DFT results

Q: What does r2SCAN+rVV10 give for MoTeS on MoSSe?
A: The E_b is 17.84 meV Å⁻², the d_interlayer is 3.442 Å and the interface dipole energy is 0.106 eV.

Q: What does r2SCAN+rVV10 give for HfSSe/WTe2 bilayer (remark: unreliable, as it has next to no gap)?
A: The E_b is 15.81 meV Å⁻², the d_interlayer is 3.665 Å and the interface dipole energy is 0.156 eV.

Q: What does r2SCAN+rVV10 give for MgBr2/MoTe2 bilayer?
A: The E_b is 11.8 meV Å⁻², the d_interlayer is 3.73 Å and the interface dipole energy is -0.110 eV.

Q: What does r2SCAN+rVV10 give for CdI2/PtTe2 bilayer?
A: The E_b is 11.6 meV Å⁻², the d_interlayer is 3.82 Å and the interface dipole energy is -0.114 eV.